Computed values

* W2Mo5 (R-3m): DFT-r2SCAN unit cell volume (hexagonal axes, 21 atoms) 330.1 Å³
* CsCl-type CsI (Pm-3m): r²SCAN+D3 conventional cell volume (2 atoms) 95.08 Å³, volume per atom 47.54 Å³
* TiMo5Ir2 (P-4m2): SevenNet-l3i5 (machine-learned potential) unit cell volume 125.5 Å³, number of atoms in the cell 8
* SbNbO4 (Cmc21): DFT-r2SCAN cell volume 333.4 Å³, number of atoms in the cell 24
* AgCu2PS4 (Pmn21): DFT-r2SCAN unit cell volume 295.5 Å³, number of formula units Z 2
* Pb2GeSi (R3m): DFT-r2SCAN conventional cell volume (hexagonal axes) 739.4 Å³, number of formula units Z 6, volume per atom 30.81 Å³
* MnAs2Se4 (C2/m): r²SCAN+rVV10 unit cell volume (Z = 4) 663.9 Å³, volume per atom 23.71 Å³
* Mg2SnS4 (I-4): r²SCAN+rVV10 unit-cell volume 339.2 Å³, number of atoms in the cell 14, volume per atom 24.23 Å³